Simulation summary

Task: estimate the PET-OMat-S (machine-learned potential) result for Ga₃RuCa₂ in R-3m.
Answer: unit cell volume (hexagonal axes, Z = 3) 349.9 Å³

Q: What does r²SCAN+rVV10 give for B₂AsP in P-4m2?
A: The unit-cell volume (4 atoms) is 50.32 Å³.

Q: What does r²SCAN+rVV10 give for TlKGe₂Te₃ in P2₁3?
A: The cell volume is 915.3 Å³, the number of formula units Z is 4 and the volume per atom is 32.69 Å³.

Task: estimate the OFR2 result for CoZrSi in P4/nmm.
Answer: conventional cell volume 88.19 Å³ and number of formula units Z 2

Task: estimate the PET-OMat-S (machine-learned potential) result for W2As3 in C2/m.
Answer: cell volume (20 atoms) 355.7 Å³ and volume per atom 17.78 Å³

Task: estimate the PBE result for half-Heusler SnPdHf in F-43m.
Answer: unit cell volume (Z = 4) 258.0 Å³

Task: estimate the r2SCAN result for Ba2GaO3 in P21.
Answer: cell volume 464.9 Å³ and number of formula units Z 4

Q: What does r2SCAN give for Al₃Nb in P4/mmm?
A: The unit cell volume is 65.80 Å³ and the number of atoms in the cell is 4.